Computed values

1. film of P63/mmc Hf (0001) on R3m KNO3 (11-20): r²SCAN+rVV10 shortest interfacial contact distance 2.02 Å, interface dipole 1.51 eV
2. film of Fddd BaAu2P4 (001) on Fd-3m Si (111), fit 2: r²SCAN+rVV10 shortest interfacial contact distance 2.27 Å
3. film of Fm-3m Pt (111) on Fm-3m CdF2 (111): r²SCAN+rVV10 shortest interfacial contact distance 2.33 Å, interface dipole 0.127 eV
4. film of Pm-3m ScPd3 (100) on Fd-3m ZnGa2O4 (100): r²SCAN+rVV10 shortest interfacial contact distance 1.91 Å, interface dipole -1.70 eV
5. film of Fd-3m SrPd2 (110) on Fm-3m Rb2Se (110), fit 2: r²SCAN+rVV10 shortest interfacial contact distance 2.62 Å, interface dipole 2.15 eV
6. film of I-42d CuAlTe2 (001) on P-1 Nb2Se9 (001): r²SCAN+rVV10 shortest interfacial contact distance 2.42 Å, interface dipole 0.31 eV
7. P63/mmc Tm(10-10) on Fm-3m LiH(100): r²SCAN+rVV10 shortest interfacial contact distance 2.36 Å, interface dipole 1.39 eV
8. film of R-3m HgIn (10-14) on P63mc GaN (10-10): r²SCAN+rVV10 shortest interfacial contact distance 2.21 Å, interface dipole -0.359 eV